First-principles data

La6AsP5 (C2/m) by r2SCAN+rVV10 => solar-weighted absorptance of an optically thick sample 66 %, light transmittance τ_v of a 10 nm layer 48 %, spectral extent of optical hyperbolicity 0.00 eV, mean interband ε″ (800–2500 nm) 9.4